r2SCAN with HSE06 band edges gives Cl on O's site in MgSeO4 (space group Pnma) (site 4c at 0.12 0.25 0.79, in equilibrium with the phases into which the crystal would decompose) (remark: further charges may be stable) an E_f(q = +1, EF = E_VBM) of 0.08 eV, an E_f(q = 0, EF = E_VBM) of 3.16 eV and an E_f(q = -1, EF = E_VBM) of 6.08 eV.
r2SCAN predicts that Ir2RuTi3 (space group P4/mmm, no. 123) has a bulk modulus K of 233 GPa.
SG4 predicts that Si6TaV2 (space group C222, no. 21) (under an applied pressure of 2.5 GPa) has a calculated energy band gap of 0.00 eV.
r2SCAN gives EuGaSn (space group P63/mmc, no. 194) a total solar absorptance of an opaque surface of 48 %, a fraction of daylight transmitted by a 10-nm-thick film of 18 %, a width of the energy range where the principal components of Re ε differ in sign of 0.00 eV and a mean ε2 over 800–2500 nm (interband only, no Drude term) of 18.
HSE06 predicts that Sn4GeS5 (space group I4) has a formation enthalpy of -0.31 eV per atom.
r2SCAN with HSE06 band edges predicts that Li(Cd) in As4CdGa4Se (space group R3m, no. 160) (at the allowed chemical potentials that minimize its formation energy) has an E_f(q = 0, EF = E_VBM) of 0.68 eV and an E_f(q = -1, EF = E_VBM) of 0.72 eV.
r2SCAN+rVV10 shifted to the HSE06 gap gives BiCl6Np (space group R-3, no. 148) an energy at which direct absorption first reaches 1 per micrometre of 3.01 eV, a calculated E_onset − Eg of 0.12 eV, an energy at which direct absorption first reaches 10 per micrometre of 3.16 eV, a direct-transition absorption coefficient α(589 nm) of 0.00 per μm and a photovoltaic efficiency limit of a 0.5 μm film from direct optical transitions of 4.2 %.
PBEsol gives a neutral Mo vacancy in VMoMn4 (space group F-43m) (24-atom cell, from the pure elements) a defect formation enthalpy ΔHf of 3.84 eV.
PBEsol gives a (100)-oriented surface of NpPd2Si2 (space group I4/mmm, no. 139) (4.0 Å thin film) (remark: not the ground state) a surface energy of 1.75 J m⁻².
r2SCAN gives CoFe3Pa2 (space group R-3m, no. 166) a mean atomic volume of 15.2 Å³/atom.
r2SCAN+rVV10 gives NdCoSi (space group P4/nmm) a mean atomic volume of 18.8 Å³/atom.
HSE06 predicts that Al4CuTi (space group P4/mmm, no. 123) (remark: doubtful: it includes the strain energy of another functional's geometry) has a formation enthalpy of 0.02 eV per atom.
LAK predicts that BaZnF4 (space group Cmc21) has a formation enthalpy of -3.54 eV per atom.
PBEsol gives HfTi2Zr6Ag3 (space group Cmmm) a mean atomic volume of 19.8 Å³/atom.
r2SCAN+rVV10 gives C11H12ClF3N2O2RuS (space group P-1, no. 2) a mean atomic volume of 10.6 Å³/atom.
PBEsol gives AuCo7 (space group Fm-3m, no. 225) a formation enthalpy of 0.14 eV per atom.